With r²SCAN, we obtain for Pb3Nb4O13 (R3m) a unit cell volume (hexagonal axes) of 898.2 Å³ and a number of atoms in the cell of 60.
With PBEsol, we obtain for BiSbOS2 (Ima2) a unit cell volume of 414.6 Å³, a number of atoms in the cell of 20 and a volume per atom of 20.73 Å³.
Calculations on wurtzite gallium antimonide with PET-OMAD-S (machine-learned potential) yield a conventional cell volume (4 atoms) of 114.0 Å³.
With r²SCAN, we obtain for Sr5MgS6 (C2/m) a volume of the unit cell (Z = 2) of 622.8 Å³.
Calculations on Ca2PdPtGe6 (Amm2) with PBEsol yield a conventional cell volume (20 atoms) of 390.8 Å³ and a volume per atom of 19.54 Å³.
With r²SCAN+rVV10, we obtain for C5H8N2O4S (P21/c) a unit cell volume (Z = 4) of 736.8 Å³ and a volume per atom of 9.210 Å³.
Calculations on ZrO2 (P4/nbm) with PBEsol yield a unit cell volume (12 atoms) of 131.9 Å³.
Calculations on C17H17N3O3 (P-1) with r²SCAN+rVV10 yield a unit-cell volume (80 atoms) of 701.6 Å³.
With PET-OMat-S (machine-learned potential), we obtain for CoNiSi4 (R-3m) a unit cell volume (hexagonal axes, Z = 3) of 233.2 Å³ and a volume per atom of 12.95 Å³.
Calculations on CaNi2Zn9 (I41/amd) with r²SCAN yield a unit-cell volume (48 atoms) of 708.0 Å³.
With r²SCAN, we obtain for Zr3Fe2Cu (Cmmm) a cell volume of 194.5 Å³ and a number of atoms in the cell of 12.
With r²SCAN, we obtain for HfZrSi2SeS (Imm2) a volume of the unit cell of 429.9 Å³ and a number of formula units Z of 4.